Computed values

Task: estimate the r2SCAN meta-GGA result for AgGaGeS4 (space group I-4).
Answer: conventional cell volume (Z = 2) 318.4 Å³

Task: estimate the r2SCAN+rVV10 result for tetragonal KAlAs2 (space group P4_2/mnm, no. 136).
Answer: conventional cell volume 421.9 Å³ and number of atoms in the cell 16

Q: What does r2SCAN+U give for monoclinic YCrNbO6 (space group P2_1/c, no. 14)?
A: The conventional cell volume is 411.1 Å³ and the number of formula units Z is 4.

Task: estimate the PET-OMat-S (machine-learned potential) result for RuCuAl (space group I4mm).
Answer: conventional cell volume (Z = 2) 79.35 Å³

Q: What does r2SCAN meta-GGA give for KAlICl3 (space group Pna21)?
A: The conventional cell volume (Z = 4) is 776.2 Å³.

Q: What does rev-vdW-DF2 give for trigonal WSn3Se3Te5 (space group P3m1, no. 156)?
A: The conventional cell volume is 327.9 Å³, the number of atoms in the cell is 12 and the volume per atom is 27.32 Å³.

Task: estimate the r2SCAN meta-GGA result for V5Ru6Sb (space group C2/m).
Answer: conventional cell volume 335.0 Å³ and number of formula units Z 2

Q: What does DFT (PBE) give for Eu2SiS4 (space group P21/m)?
A: The conventional cell volume (14 atoms) is 334.5 Å³ and the volume per atom is 23.89 Å³.

Task: estimate the DFT (PBEsol) result for trigonal Ag2InScO4 (space group P-3m1, no. 164).
Answer: conventional cell volume (Z = 1) 112.4 Å³ and volume per atom 14.04 Å³

Task: estimate the LAK result for diamond cubic Si (space group Fd-3m).
Answer: conventional cell volume 162.9 Å³ and number of atoms in the cell 8

Task: estimate the r2SCAN meta-GGA result for tetragonal BeZnSi2Sb4 (space group I-4, no. 82).
Answer: conventional cell volume 415.8 Å³ and number of formula units Z 2

Task: estimate the r2SCAN meta-GGA result for triclinic Ag4S3O3 (space group P1, no. 1).
Answer: conventional cell volume 167.8 Å³ and number of atoms in the cell 10

Q: What does r2SCAN+rVV10 give for monoclinic KMoBr4 (space group P2/c, no. 13)?
A: The conventional cell volume is 386.6 Å³, the number of atoms in the cell is 12 and the volume per atom is 32.22 Å³.

Task: estimate the r2SCAN meta-GGA result for cubic LaOH (space group F-43m, no. 216).
Answer: conventional cell volume (Z = 4) 182.6 Å³

Q: What does r2SCAN meta-GGA give for rhombohedral CaPb2GeS4 (space group R-3m, no. 166)?
A: The conventional cell volume (hexagonal axes) is 577.9 Å³, the number of formula units Z is 3 and the volume per atom is 24.08 Å³.

Task: estimate the MACE-MPA-0 (machine-learned potential) result for TaNbCo6 (space group Pmm2).
Answer: conventional cell volume (8 atoms) 98.14 Å³

Task: estimate the r2SCAN meta-GGA result for tetragonal Ba2RhH5 (space group I4mm, no. 107).
Answer: conventional cell volume (Z = 2) 259.4 Å³

Q: What does r2SCAN+D3(BJ)-ATM give for orthorhombic CaPdCd (space group Pnma, no. 62)?
A: The conventional cell volume (Z = 4) is 263.6 Å³.

Q: What does r2SCAN+U give for monoclinic RbPuO(AsO4) (space group C2/c, no. 15)?
A: The conventional cell volume is 540.2 Å³, the number of atoms in the cell is 32 and the volume per atom is 16.88 Å³.

Task: estimate the MACE-MPA-0+D3(BJ) (machine-learned potential) result for GeSi2O6 (space group C222).
Answer: conventional cell volume 263.6 Å³ and number of formula units Z 2

Q: What does r2SCAN meta-GGA give for Sc2In2C (space group R-3m)?
A: The conventional cell volume (hexagonal axes, 15 atoms) is 303.3 Å³.

Task: estimate the r2SCAN meta-GGA result for rhombohedral Sb (space group R-3m).
Answer: conventional cell volume (hexagonal axes) 190.4 Å³ and number of atoms in the cell 6

Q: What does DFT (PBE) give for cubic perovskite caesium copper trichloride?
A: The conventional cell volume (Z = 1) is 123.5 Å³ and the volume per atom is 24.71 Å³.

Task: estimate the LAK result for orthorhombic Ag7Al (space group Pmmm, no. 47).
Answer: conventional cell volume 150.1 Å³ and number of formula units Z 1

Q: What does r2SCAN+rVV10 give for monoclinic Pu2Cl5 (space group C2/c, no. 15)?
A: The conventional cell volume is 705.9 Å³ and the number of atoms in the cell is 28.

Q: What does vdW-DF3-opt2 give for monoclinic ordered Mg0.5Hg0.5Se0.25Te0.75 (space group Pm, no. 6)?
A: The conventional cell volume (8 atoms) is 264.2 Å³.

Task: estimate the r2SCAN+rVV10 result for Rb7Na3Er4(IO3)F21 (space group R3).
Answer: conventional cell volume (hexagonal axes) 1987 Å³ and number of atoms in the cell 117

Task: estimate the r2SCAN meta-GGA result for cubic CuNiCo4 (space group F-43m, no. 216).
Answer: conventional cell volume 277.2 Å³ and number of formula units Z 4

Task: estimate the r2SCAN+rVV10 result for monoclinic PbSn2ClF5 (space group Cm, no. 8).
Answer: conventional cell volume 322.9 Å³ and number of formula units Z 2

Q: What does DFT (PBEsol) give for Ni3Pt2Mn (space group P4/mmm)?
A: The conventional cell volume is 74.72 Å³ and the number of formula units Z is 1.

Task: estimate the r2SCAN meta-GGA result for rocksalt barium monotelluride (space group Fm-3m, no. 225).
Answer: conventional cell volume 352.4 Å³ and number of formula units Z 4

Q: What does HSE06 hybrid DFT give for orthorhombic Li2PtO2 (space group Immm, no. 71)?
A: The conventional cell volume is 104.1 Å³ and the number of formula units Z is 2.